Calculated properties

GGA-PBEsol gives LaTh2Ir3Cd3 intermetallic (Amm2) a cell volume V (Z = 2) of 394.5 Å³.
rev-vdW-DF2 gives Bi3SbTe6 (R-3m) a cell volume V (hexagonal axes) of 2054 Å³ and a number of atoms in the cell of 60.
PET-OMat-S (machine-learned potential) predicts that the manganese cobalt nitride MnCoN2 (I-42d) has a cell volume V (16 atoms) of 153.9 Å³.
GGA-PBEsol gives NdLa3Te4Cl4 (Fmm2) a cell volume V of 1300 Å³ and a number of formula units Z of 4.
GGA-PBEsol predicts that the calcium bismuth aluminum oxide CaBiAlO4 (C2/m) has a cell volume V of 434.5 Å³ and a number of formula units Z of 4.
GGA-PBEsol predicts that CuGaSe2 (copper gallium diselenide) (P4/mmm) has a cell volume V of 71.27 Å³ and a number of formula units Z of 1.
r2SCAN+rVV10 predicts that the lead bismuth oxide Pb3Bi2O3 (P21/m) has a cell volume V of 396.8 Å³ and a number of atoms in the cell of 16.
MACE-MPA-0 (machine-learned potential) predicts that ScWNi intermetallic (Imma) has a cell volume V (Z = 4) of 195.2 Å³ and a volume per atom of 16.27 Å³.
WC gives CdTe (cadmium telluride) (P42/mnm) a cell volume V (Z = 4) of 292.1 Å³.
r²SCAN gives NbRu intermetallic (P4/mmm) a cell volume V of 31.54 Å³ and a number of atoms in the cell of 2.
TM gives the scandium palladium gallium silicide Sc3Pd2Ga3Si (P-62m) a cell volume V (Z = 1) of 153.3 Å³.
r²SCAN gives Ca3Ni7B2 (R-3m) a cell volume V (hexagonal axes) of 474.5 Å³ and a number of formula units Z of 3.
EAM (force field) predicts that L10 FeNi (P4/mmm) has a cell volume V (2 atoms) of 20.64 Å³ and a volume per atom of 10.32 Å³.
r²SCAN gives the strontium thulium silicide Sr3Tm2Si5 (Immm) a cell volume V (20 atoms) of 513.4 Å³.
GGA-PBEsol predicts that the hafnium vanadium nitride HfVN2 (P-6m2) has a cell volume V (4 atoms) of 39.57 Å³.
PET-MAD-S 1.6 (machine-learned potential) predicts that skutterudite Ru4LaP12 has a cell volume V (34 atoms) of 530.2 Å³.
r²SCAN gives δ-SnAu a cell volume V (4 atoms) of 91.83 Å³.
MACE-MPA-0 (machine-learned potential) predicts that GaInCd3GeO8 (Cm) has a cell volume V of 374.8 Å³ and a number of formula units Z of 2.
GGA-PBEsol gives MnP-type NiSi (Pnma) a cell volume V of 94.45 Å³ and a number of formula units Z of 4.
r²SCAN predicts that the ruthenium nickel silicide Ru3Ni2Si5 (R-3m) has a cell volume V (hexagonal axes) of 360.6 Å³ and a number of atoms in the cell of 30.
GGA-PBEsol gives Ag3CuSi2Se6 (P1) a cell volume V of 275.3 Å³ and a number of formula units Z of 1.
GGA-PBEsol predicts that the yttrium niobium nitride YNbN2 (Pnma) has a cell volume V of 196.7 Å³ and a number of atoms in the cell of 16.
r2SCAN+rVV10 gives NaSO2 (P2/c) a cell volume V of 228.2 Å³ and a number of atoms in the cell of 16.
r²SCAN gives the scandium indium aluminum nitride Sc3InAl2N6 (Cm) a cell volume V (24 atoms) of 253.7 Å³.
r2SCAN+U gives the cesium plutonium oxide Cs4PuO5 (I4) a cell volume V (20 atoms) of 486.2 Å³ and a volume per atom of 24.31 Å³.
MACE-MPA-0 (machine-learned potential) predicts that Ti5Pd intermetallic (Cmmm) has a cell volume V (12 atoms) of 198.1 Å³.
GGA-PBE predicts that B2 TiNi has a cell volume V (2 atoms) of 27.25 Å³.
DFT-LDA gives Al2GaBAs4 (P3m1) a cell volume V (8 atoms) of 160.7 Å³.
GGA-PBEsol predicts that MnFeAu4Ga2 intermetallic (P4/mmm) has a cell volume V (8 atoms) of 124.3 Å³ and a volume per atom of 15.54 Å³.
r2SCAN+U predicts that Cs7Cu7O16 (P-1) has a cell volume V of 609.3 Å³ and a number of formula units Z of 1.
PBE+U gives GdRe6Sn6 intermetallic (P6/mmm) a cell volume V (13 atoms) of 249.7 Å³.
GGA-PBEsol gives HfTaGa (Ima2) a cell volume V (Z = 4) of 211.7 Å³.